First-principles data

compound & symmetry & theory & result \\
\hline
TaReS$_2$Te$_2$ & P3m1 & optB88-vdW & volume of the conventional unit cell 137.3 Å³; number of formula units Z 1 \\
YNb & Cm & PET-OMat-S (machine-learned potential) & volume of the conventional unit cell (12 atoms) 295.7 Å³ \\
PuH$_2$I$_3$ & P$\bar{1}$ & r2SCAN+rVV10 & volume of the conventional unit cell (12 atoms) 419.9 Å³ \\
Cd$_2$ZnS$_2$Se & Cm & Stillinger-Weber (force field) & volume of the conventional unit cell (12 atoms) 288.3 Å³; volume per atom 24.02 Å³ \\